DFT results

## tetragonal Y$_3$CoZn$_2$ in P4/mmm
SevenNet-0 (machine-learned potential) results
volume of the conventional unit cell (6 atoms): 128.9 Å³
volume per atom: 21.48 Å³

## tetragonal Ta$_5$Tl$_2$Te$_2$ in I4/mmm
DFT-PBEsol results
volume of the conventional unit cell: 399.6 Å³
number of atoms in the cell: 18